YCu2O4 (I41/a) by r2SCAN => total magnetic moment per atom 0.0 Bohr magnetons per atom
TaIrPdNi (I-4m2) by PBEsol => bulk modulus 274 GPa
YAgAl (P-6m2), (11-20) surface, 9.1 Å film by HSE06 => calculated bandgap 0.0 eV
Ga2Ag4La (Cmmm) by r2SCAN => free-carrier plasma energy without interband screening 5.03 eV, unscreened plasma energy (minimum over polarisation directions) 4.90 eV, lowest plasmon frequency 10.54 eV, plasmonic FOM (−Re ε/Im ε) at 633 nm 0.43, solar absorptance of an opaque sample 35 %, fraction of daylight transmitted by a 10-nm-thick film 30 %